First-principles data

K2TeBr4I2 (I4/m), neutral K vacancy, 36-atom cell; LDA (remark: doubtful); net magnetic moment of the simulation cell (spin only): 0.004 μ_B; maximum site-projected spin moment: 0.000 μ_B
tetragonal TiPbO3, C_O defect (1-fold site), 1/18 substitution; r2SCAN; net magnetic moment of the simulation cell (spin only): 2 μ_B; maximum site-projected spin moment: 0.914 μ_B
M-type LuTaO4 (C2/c), Te substituting for Ta, 1 in 4; r2SCAN; net magnetic moment of the simulation cell (spin only): 1 μ_B; maximum site-projected spin moment: 0.181 μ_B
K3TeH (#221), Bi_Te defect, 1/8 substitution; r2SCAN; net magnetic moment of the simulation cell (spin only): 1 μ_B